HfMoO$_5$ in I4mm | PET-MAD-S 1.6 (machine-learned potential) | unit cell volume (Z = 2): 266.7 Å³ | volume per atom: 19.05 Å³
LuThPt$_2$ in Amm2 | r²SCAN | volume of the conventional unit cell (8 atoms): 181.4 Å³ | volume per atom: 22.68 Å³